Simulation summary

At the r2SCAN level, HfZr2Zn6 (P6/mmm) shows a Drude plasma energy ħΩ_p of 4.31 eV, a root mean square (RMS) electron velocity on the Fermi surface of 4.25 ×10⁵ m/s, a λ × ρ_0 of 11.9 ×10⁻¹⁶ Ω m², a ħω_p,min of 4.20 eV, a Drude plasma energy (maximum over directions) of 4.52 eV and an electrical resistivity times electron mean free path (ρ·λ) for transport along the best axis of 10.4 ×10⁻¹⁶ Ω m².
According to r2SCAN, Pd20Sb7 (No. 148) has a Drude plasma energy ħΩ_p of 2.93 eV, a root mean square (RMS) electron velocity on the Fermi surface of 3.97 ×10⁵ m/s, a λ × ρ_0 of 24.3 ×10⁻¹⁶ Ω m², a ħω_p,min of 2.51 eV, a Drude plasma energy (maximum over directions) of 3.12 eV and an electrical resistivity times electron mean free path (ρ·λ) for transport along the best axis of 22.0 ×10⁻¹⁶ Ω m².
At the r2SCAN level, CaAgO2 (No. 12) shows a Drude plasma energy ħΩ_p of 0.33 eV, a root mean square (RMS) electron velocity on the Fermi surface of 1.86 ×10⁵ m/s, a λ × ρ_0 of 916 ×10⁻¹⁶ Ω m², a ħω_p,min of 0.22 eV, a Drude plasma energy (maximum over directions) of 0.41 eV and an electrical resistivity times electron mean free path (ρ·λ) for transport along the best axis of 644 ×10⁻¹⁶ Ω m².
According to r2SCAN, CuAuO2 (No. 12) has a Drude plasma energy ħΩ_p of 2.97 eV, a root mean square (RMS) electron velocity on the Fermi surface of 2.95 ×10⁵ m/s, a λ × ρ_0 of 20.8 ×10⁻¹⁶ Ω m², a ħω_p,min of 1.15 eV, a Drude plasma energy (maximum over directions) of 4.58 eV and an electrical resistivity times electron mean free path (ρ·λ) for transport along the best axis of 10.6 ×10⁻¹⁶ Ω m².
At the r2SCAN level, Ca2InSn3 (No. 65) shows a Drude plasma energy ħΩ_p of 5.79 eV, a root mean square (RMS) electron velocity on the Fermi surface of 9.22 ×10⁵ m/s, a λ × ρ_0 of 14.6 ×10⁻¹⁶ Ω m², a ħω_p,min of 4.75 eV, a Drude plasma energy (maximum over directions) of 6.77 eV and an electrical resistivity times electron mean free path (ρ·λ) for transport along the best axis of 11.2 ×10⁻¹⁶ Ω m².
According to r2SCAN, NbV2Rh (Ama2) has a Drude plasma energy ħΩ_p of 3.63 eV, a root mean square (RMS) electron velocity on the Fermi surface of 3.72 ×10⁵ m/s, a λ × ρ_0 of 14.5 ×10⁻¹⁶ Ω m², a ħω_p,min of 3.54 eV, a Drude plasma energy (maximum over directions) of 3.68 eV and an electrical resistivity times electron mean free path (ρ·λ) for transport along the best axis of 14.2 ×10⁻¹⁶ Ω m².
According to r2SCAN, Ru2Ir3 (No. 11) has a Drude plasma energy ħΩ_p of 7.24 eV, a root mean square (RMS) electron velocity on the Fermi surface of 5.44 ×10⁵ m/s, a λ × ρ_0 of 5.55 ×10⁻¹⁶ Ω m², a ħω_p,min of 6.87 eV, a Drude plasma energy (maximum over directions) of 7.72 eV and an electrical resistivity times electron mean free path (ρ·λ) for transport along the best axis of 4.41 ×10⁻¹⁶ Ω m².
According to r2SCAN, CaPd3Sn2 (C2/m) has a Drude plasma energy ħΩ_p of 3.26 eV, a root mean square (RMS) electron velocity on the Fermi surface of 4.22 ×10⁵ m/s, a λ × ρ_0 of 21.1 ×10⁻¹⁶ Ω m², a ħω_p,min of 2.46 eV, a Drude plasma energy (maximum over directions) of 3.78 eV and an electrical resistivity times electron mean free path (ρ·λ) for transport along the best axis of 15.7 ×10⁻¹⁶ Ω m².
At the r2SCAN level, Ba2MgSn3 (Cm) shows a Drude plasma energy ħΩ_p of 0.98 eV, a root mean square (RMS) electron velocity on the Fermi surface of 3.49 ×10⁵ m/s, a λ × ρ_0 of 191 ×10⁻¹⁶ Ω m², a ħω_p,min of 0.67 eV, a Drude plasma energy (maximum over directions) of 1.28 eV and an electrical resistivity times electron mean free path (ρ·λ) for transport along the best axis of 123 ×10⁻¹⁶ Ω m².
According to r2SCAN, Ti4Ir7Sn6 (Im-3m) has a Drude plasma energy ħΩ_p of 1.15 eV, a root mean square (RMS) electron velocity on the Fermi surface of 1.60 ×10⁵ m/s, a λ × ρ_0 of 64.8 ×10⁻¹⁶ Ω m² and a spin polarisation of the current of 90 %.
At the r2SCAN level, La3AgIn2 (No. 123) shows a Drude plasma energy ħΩ_p of 3.40 eV, a root mean square (RMS) electron velocity on the Fermi surface of 4.35 ×10⁵ m/s, a λ × ρ_0 of 21.9 ×10⁻¹⁶ Ω m², a ħω_p,min of 3.35 eV, a Drude plasma energy (maximum over directions) of 3.49 eV and an electrical resistivity times electron mean free path (ρ·λ) for transport along the best axis of 21.8 ×10⁻¹⁶ Ω m².
According to r2SCAN, Hf3Mn2Co (No. 47) has a Drude plasma energy ħΩ_p of 3.24 eV, a root mean square (RMS) electron velocity on the Fermi surface of 3.28 ×10⁵ m/s, a λ × ρ_0 of 16.7 ×10⁻¹⁶ Ω m², a ħω_p,min of 2.80 eV, a Drude plasma energy (maximum over directions) of 3.55 eV and an electrical resistivity times electron mean free path (ρ·λ) for transport along the best axis of 13.6 ×10⁻¹⁶ Ω m².
At the r2SCAN level, La5Sn2Si2 (No. 64) shows a Drude plasma energy ħΩ_p of 1.12 eV, a root mean square (RMS) electron velocity on the Fermi surface of 2.08 ×10⁵ m/s, a λ × ρ_0 of 93.6 ×10⁻¹⁶ Ω m², a ħω_p,min of 0.73 eV, a Drude plasma energy (maximum over directions) of 1.36 eV and an electrical resistivity times electron mean free path (ρ·λ) for transport along the best axis of 70.3 ×10⁻¹⁶ Ω m².
According to r2SCAN, Ca2PdCu3Sb4 (P-4m2) has a Drude plasma energy ħΩ_p of 3.98 eV, a root mean square (RMS) electron velocity on the Fermi surface of 6.21 ×10⁵ m/s, a λ × ρ_0 of 21.5 ×10⁻¹⁶ Ω m², a ħω_p,min of 3.42 eV, a Drude plasma energy (maximum over directions) of 4.24 eV and an electrical resistivity times electron mean free path (ρ·λ) for transport along the best axis of 19.5 ×10⁻¹⁶ Ω m².